With r2SCAN meta-GGA, we obtain for K<sub>2</sub>Y<sub>4</sub>Cu<sub>4</sub>Se<sub>9</sub> (C2/m, monoclinic) a Pugh's ratio B/G of 1.68, a v<sub>l</sub> of 4.19 km s⁻¹, a v<sub>t</sub> of 2.42 km s⁻¹, a v<sub>m</sub> of 2.68 km s⁻¹, a Debye temperature (Θ<sub>D</sub>) of 277 K and an amorphous limit of the lattice thermal conductivity of 0.60 W m-1 K-1.
With r2SCAN+rVV10 shifted to the HSE06 gap, we obtain for Rb<sub>5</sub>AgO<sub>2</sub>S (P4/mmm, tetragonal) a real part of the refractive index at 589 nm with the electric field perpendicular to c of 1.81 and an index of refraction along c at a wavelength of 589 nm of 1.89.